First-principles data

We ran r²SCAN+U+rVV10 on potassium oxopentachloromolybdate(V) (space group I4mm, No. 107) and found that its m* of holes parallel to the (001) plane is 1.9 m_e and its hole mass parallel to the c-axis is 1.1 m_e.

When Ba1 Cl6 Hg1 K2 (space group R3, No. 146) is calculated with r²SCAN+rVV10, the m* of holes parallel to the (001) plane is 3.6 m_e and the hole mass parallel to the c-axis is 3.2 m_e.

When Bi7 La2 O14 (space group P1, No. 1) is calculated with r²SCAN+rVV10, the hole effective mass mh* at 3° from [100] is 2.4 m_e, the mh* (4° from b*) is 8.3 m_e and the effective mass of holes at 10° to the c-axis is 29 m_e.

We ran r²SCAN+rVV10 on Cl4 Ga1 In1 (space group Pnma, No. 62) and found that its hole effective mass along a is 1.3 m_e, its hole effective mass along [010] is 3.6 m_e and its hole mass parallel to the c-axis is 5.4 m_e.